Simulation summary

Ta3W4N9 [P-31m]
functional: r²SCAN
volume of the conventional unit cell: 347.5 Å³
number of formula units Z: 2

rhombohedral NaICl2 [R-3m]
functional: PBE
volume of the conventional unit cell (hexagonal axes): 409.4 Å³
number of atoms in the cell: 12

FeCoB2 [Pmn21]
functional: PBE
volume of the conventional unit cell (Z = 2): 62.92 Å³

rock-salt germanium telluride
functional: PBEsol
volume of the conventional unit cell: 205.8 Å³
number of formula units Z: 4